First-principles data

crystal; symmetry; measured; functional; result
cesium lithium gadolinium iodide (Cs2LiGdI6); Fm-3m; -; r2SCAN+rVV10; magnetization 0.19 T
La-Zn-Sn compound La5Zn4Sn; P4/mmm; -; r2SCAN meta-GGA; "magnetization 0.00 T; spin polarization ratio at the Fermi level -3 %"
Ba-Rh-Pt compound Ba6RhPt; Amm2; -; r2SCAN+rVV10; "magnetization 0.011 T; spin polarization ratio at the Fermi level -12 %"
V4CoRu5; P4/mmm; -; r2SCAN meta-GGA; "magnetization 0.083 T; spin polarization ratio at the Fermi level -59 %"
As1 N1 Tc1 Th1; P4/nmm; -; r2SCAN meta-GGA; "magnetization 0.13 T; spin polarization ratio at the Fermi level 7 %"
francium rubidium silver fluoride (FrRbAg2F5); P4/mmm; -; r2SCAN meta-GGA; "magnetization 0.016 T; spin polarization ratio at the Fermi level -13 %"
La2Mg4CoPd; Amm2; -; r2SCAN meta-GGA; "magnetization 0.080 T; spin polarization ratio at the Fermi level -13 %"
copper chromium sulfide (CuCr2S4); Pnma; CuCr2S4 (normal spinel, Fd-3m): saturation moment per atom = 0.654 μB; r2SCAN meta-GGA; "magnetization 0.49 T; spin polarization ratio at the Fermi level 96 %"
Mg-Fe-Ir-Ga compound MgFeIr4Ga2; P4/mmm; -; r2SCAN meta-GGA; "magnetization 0.45 T; spin polarization ratio at the Fermi level 36 %"
sodium iron rhodium oxide (Na4FeRhO6); C2; -; r2SCAN+U; "magnetization 0.26 T; spin polarization ratio at the Fermi level 100 %"
V3Co5; Cmmm; -; r2SCAN meta-GGA; "magnetization 0.59 T; spin polarization ratio at the Fermi level 61 %"
Rb3BaAc2O6; C2/m; -; r2SCAN meta-GGA; "magnetization 0.045 T; spin polarization ratio at the Fermi level -99 %"